We ran r²SCAN with HSE06 band edges on Se on a lattice site in diamond-cubic Ge (in the growth environment that most promotes this defect) (remark: further charges may be stable) and found that its ΔE<sub>f</sub>(q = +2) with the Fermi energy at the VBM is 1.40 eV, its ΔE<sub>f</sub>(q = +1) with the Fermi energy at the VBM is 1.52 eV and its ΔE<sub>f</sub>(q = 0) with the Fermi energy at the VBM is 2.02 eV.
When S-site P in GeS<sub>2</sub> (P4<sub>2</sub>/nmc, tetragonal) (in the growth environment that most promotes this defect) is calculated with r²SCAN+rVV10 with HSE06 band edges, the ΔE<sub>f</sub>(q = +1) with the Fermi energy at the VBM is -0.07 eV, the ΔE<sub>f</sub>(q = 0) with the Fermi energy at the VBM is 0.99 eV and the ΔE<sub>f</sub>(q = -1) with the Fermi energy at the VBM is 2.64 eV.
We ran r²SCAN with HSE06 band edges on Hg-site Li in wurtzite-stannite HgCu<sub>2</sub>GeS<sub>4</sub> (in the growth environment that most promotes this defect) and found that its ΔE<sub>f</sub>(q = 0) with the Fermi energy at the VBM is 0.73 eV and its ΔE<sub>f</sub>(q = -1) with the Fermi energy at the VBM is 0.78 eV.
We ran r²SCAN with HSE06 band edges on O-site Cl in KTP-type RbTiO<sub>5</sub>P (Wyckoff site 4a, (x, y, z) = (0.22, 0.55, 0.68), atomic chemical potentials minimizing the defect formation energy) and found that its ΔE<sub>f</sub>(q = +1) with the Fermi energy at the VBM is -2.50 eV, its ΔE<sub>f</sub>(q = 0) with the Fermi energy at the VBM is 1.37 eV and its ΔE<sub>f</sub>(q = -1) with the Fermi energy at the VBM is 6.94 eV.
When S-site As in skutterudite Co<sub>2</sub>Ge<sub>3</sub>S<sub>3</sub> (18f position, fractional coordinates 0.05, 0.45, 0.1, synthesis conditions most favouring the defect) is calculated with r²SCAN with HSE06 band edges, the ΔE<sub>f</sub>(q = 0) with the Fermi energy at the VBM is 0.49 eV and the ΔE<sub>f</sub>(q = -1) with the Fermi energy at the VBM is 0.50 eV.
When a H interstitial in Cd<sub>2</sub>HgS<sub>3</sub> (Cc, monoclinic) (in the growth environment that most promotes this defect) is calculated with r²SCAN+rVV10 with HSE06 band edges, the ΔE<sub>f</sub>(q = +1) with the Fermi energy at the VBM is 0.30 eV, the ΔE<sub>f</sub>(q = 0) with the Fermi energy at the VBM is 1.81 eV and the ΔE<sub>f</sub>(q = -1) with the Fermi energy at the VBM is 3.86 eV.
We ran r²SCAN+rVV10 with HSE06 band edges on a H interstitial in Cd<sub>3</sub>Se<sub>2</sub>S (Cc, monoclinic) (in the growth environment that most promotes this defect) (remark: further charges may be stable) and found that its ΔE<sub>f</sub>(q = +1) with the Fermi energy at the VBM is 0.45 eV and its ΔE<sub>f</sub>(q = -1) with the Fermi energy at the VBM is 3.77 eV.
We ran r²SCAN with HSE06 band edges on O-site Cl in cubic Sc<sub>2</sub>O<sub>3</sub> (Ia-3, cubic) (in the growth environment that most promotes this defect) and found that its ΔE<sub>f</sub>(q = +1) with the Fermi energy at the VBM is -2.42 eV, its ΔE<sub>f</sub>(q = 0) with the Fermi energy at the VBM is 2.47 eV and its ΔE<sub>f</sub>(q = -1) with the Fermi energy at the VBM is 7.65 eV.
We ran r²SCAN with HSE06 band edges on a vacancy on the O sublattice in Au<sub>2</sub>O<sub>3</sub> (Fdd2, orthorhombic) (Wyckoff 8a, (x, y, z) = (0, 0, 0.06), μ<sub>i</sub> fixed by the compound's decomposition products) and found that its ΔE<sub>f</sub>(q = 0) with the Fermi energy at the VBM is 0.61 eV, its ΔE<sub>f</sub>(q = -1) with the Fermi energy at the VBM is 2.56 eV and its ΔE<sub>f</sub>(q = -2) with the Fermi energy at the VBM is 5.96 eV.
When Mg on In's site in Ag2ZnIn2S5 (Cm) (site 2a at 0.81 0 0.8, in the growth that favours it most) is calculated with r²SCAN with HSE06 band edges, the ΔE<sub>f</sub>(q = 0) with the Fermi energy at the VBM is 0.49 eV and the ΔE<sub>f</sub>(q = -1) with the Fermi energy at the VBM is 0.60 eV.
We ran r²SCAN+rVV10 with HSE06 band edges on S on Te's site in Bi2TeS2 (R3m) (in the growth that favours it most) and found that its ΔE<sub>f</sub>(q = +2) with the Fermi energy at the VBM is 0.13 eV and its ΔE<sub>f</sub>(q = 0) with the Fermi energy at the VBM is 0.07 eV.
We ran r²SCAN with HSE06 band edges on Ga-site Sn in β-GaN (in the growth environment that most promotes this defect) (remark: further charges may be stable) and found that its ΔE<sub>f</sub>(q = +1) with the Fermi energy at the VBM is -0.23 eV and its ΔE<sub>f</sub>(q = 0) with the Fermi energy at the VBM is 2.75 eV.
When O-site Cl in V<sub>2</sub>O<sub>5</sub> (Cc, monoclinic) (Wyckoff site 4a, (x, y, z) = (0.52, 0.16, 0.02), atomic chemical potentials minimizing the defect formation energy) is calculated with r²SCAN with HSE06 band edges, the ΔE<sub>f</sub>(q = +1) with the Fermi energy at the VBM is -1.02 eV and the ΔE<sub>f</sub>(q = 0) with the Fermi energy at the VBM is 1.07 eV.
We ran r²SCAN with HSE06 band edges on Sr-site Li in WSrBa<sub>2</sub>O<sub>6</sub> (R-3, rhombohedral) (in the growth environment that most promotes this defect) and found that its ΔE<sub>f</sub>(q = +1) with the Fermi energy at the VBM is -0.05 eV, its ΔE<sub>f</sub>(q = 0) with the Fermi energy at the VBM is 1.36 eV and its ΔE<sub>f</sub>(q = -1) with the Fermi energy at the VBM is 2.35 eV.
When B-site Ge in Pb<sub>6</sub>B<sub>10</sub>O<sub>21</sub> (P-1, triclinic) (2i site at (0.44, 0.57, 0.8), under the growth conditions most favorable for the defect) is calculated with r²SCAN with HSE06 band edges, the ΔE<sub>f</sub>(q = 0) with the Fermi energy at the VBM is 2.29 eV, the ΔE<sub>f</sub>(q = -1) with the Fermi energy at the VBM is 3.71 eV, the ΔE<sub>f</sub>(q = -2) with the Fermi energy at the VBM is 7.83 eV and the ΔE<sub>f</sub>(q = -3) with the Fermi energy at the VBM is 12.16 eV.
When interstitial O in RbZn<sub>2</sub>HP<sub>2</sub>O<sub>8</sub> (P-1, triclinic) (in the growth environment that most promotes this defect) is calculated with r²SCAN with HSE06 band edges, the ΔE<sub>f</sub>(q = +1) with the Fermi energy at the VBM is 1.77 eV, the ΔE<sub>f</sub>(q = 0) with the Fermi energy at the VBM is 2.95 eV, the ΔE<sub>f</sub>(q = -1) with the Fermi energy at the VBM is 5.42 eV and the ΔE<sub>f</sub>(q = -2) with the Fermi energy at the VBM is 9.52 eV.